DFT results

GGA-PBEsol predicts that Au<sub>2</sub>CaBaAs<sub>2</sub> [P-3m1] has a heat of formation of -0.9 eV per atom.

HSE predicts that MoVN<sub>2</sub> [P-3m1] has a heat of formation of -0.8 eV per atom.